First-principles data

| crystal | space group | theory | result |
|---|---|---|---|
| MnZn2Te3 | P3m1 | r2SCAN+rVV10 | valence-band separation E_v1 − E_v2 within the VBM spin channel 0.13 eV |
| GaCoCuF6 | P-31c | r2SCAN+U | valence-band separation E_v1 − E_v2 within the VBM spin channel 0.00 eV |
| MoNbO4 | Cmmm | r2SCAN+U | valence-band separation E_v1 − E_v2 within the VBM spin channel 0.20 eV |
| Cs3V4O8(TeO3)2Cl | Pnnm | r2SCAN+U | valence-band separation E_v1 − E_v2 within the VBM spin channel 0.00 eV |
| C12H14CuN4O4 | Fdd2 | r2SCAN+rVV10 | valence-band separation E_v1 − E_v2 within the VBM spin channel 0.62 eV |
| NiZnF5 | C2/c | r2SCAN+U | valence-band separation E_v1 − E_v2 within the VBM spin channel 0.00 eV |
| NiNd2BaO5 | Immm | r2SCAN+U | valence-band separation E_v1 − E_v2 within the VBM spin channel 0.22 eV |
| rhombohedral gadolinium oxide fluoride | - | DFT-r2SCAN | valence-band separation E_v1 − E_v2 within the VBM spin channel 0.21 eV |
| Rb3MoF6 | P21/c | r2SCAN+U | valence-band separation E_v1 − E_v2 within the VBM spin channel 0.00 eV |
| FrEuPS4 | P21/m | r2SCAN+rVV10 | valence-band separation E_v1 − E_v2 within the VBM spin channel 0.00 eV; energy offset to the valence-band maximum of the other spin channel 2.36 eV |
| W2CuLi2O8 | P-1 | DFT-r2SCAN | valence-band separation E_v1 − E_v2 within the VBM spin channel 0.11 eV |
| UAgCa2S5 | Cmc2_1 | DFT-r2SCAN | valence-band separation E_v1 − E_v2 within the VBM spin channel 0.06 eV |
| Tl3CeSm2S6 | C2/m | r2SCAN+rVV10 | valence-band separation E_v1 − E_v2 within the VBM spin channel 0.94 eV; energy offset to the valence-band maximum of the other spin channel 0.91 eV |
| Cs2NpO2Se2 | C2/m | r2SCAN+rVV10 | valence-band separation E_v1 − E_v2 within the VBM spin channel 0.00 eV |
| NbRb2Cl5F | I4mm | r2SCAN+rVV10 | valence-band separation E_v1 − E_v2 within the VBM spin channel 2.33 eV |
| Mn4Ac2Ba2O11 | Cmmm | r2SCAN+U | valence-band separation E_v1 − E_v2 within the VBM spin channel 0.00 eV |
| copper(II) molybdate-III | - | DFT-r2SCAN | valence-band separation E_v1 − E_v2 within the VBM spin channel 0.14 eV |
| manganese orthostannate | Pbam | r2SCAN+U | valence-band separation E_v1 − E_v2 within the VBM spin channel 0.00 eV |
| TiLiRb2Sb2 | Ibam | r2SCAN+rVV10 | valence-band separation E_v1 − E_v2 within the VBM spin channel 0.00 eV |
| VAg2RbCl8 | P-1 | r2SCAN+rVV10 | valence-band separation E_v1 − E_v2 within the VBM spin channel 0.01 eV |
| TlFe(PO4)2 | I-4m2 | r2SCAN+U | valence-band separation E_v1 − E_v2 within the VBM spin channel 0.05 eV |
| Mg2InOsO6 | R3 | DFT-r2SCAN | valence-band separation E_v1 − E_v2 within the VBM spin channel 0.11 eV |
| CuMgO2 | Cmme | DFT-r2SCAN | valence-band separation E_v1 − E_v2 within the VBM spin channel 0.60 eV |
| Ni3O4 | Cmmm | r2SCAN+U | valence-band separation E_v1 − E_v2 within the VBM spin channel 0.02 eV |
| AgCoSe2O8 | C2/m | r2SCAN+U | valence-band separation E_v1 − E_v2 within the VBM spin channel 0.03 eV |
| RhBa2O5 | Pnma | DFT-r2SCAN | valence-band separation E_v1 − E_v2 within the VBM spin channel 0.00 eV |
| RhSrAsO6 | P312 | DFT-r2SCAN | valence-band separation E_v1 − E_v2 within the VBM spin channel 0.38 eV |
| C4H8CuF2N2O2 | P2_1/c | r2SCAN+rVV10 | valence-band separation E_v1 − E_v2 within the VBM spin channel 0.51 eV |
| UZn2KCl8 | R-3 | r2SCAN+U | valence-band separation E_v1 − E_v2 within the VBM spin channel 0.00 eV; energy offset to the valence-band maximum of the other spin channel 1.95 eV |
| VZn2O4 | Imma | r2SCAN+U | valence-band separation E_v1 − E_v2 within the VBM spin channel 0.00 eV |
| AgZrB2O6 | C2/c | DFT-r2SCAN | valence-band separation E_v1 − E_v2 within the VBM spin channel 0.00 eV |
| Ba2MnTaO6 | Pnma | r2SCAN+U | valence-band separation E_v1 − E_v2 within the VBM spin channel 0.52 eV |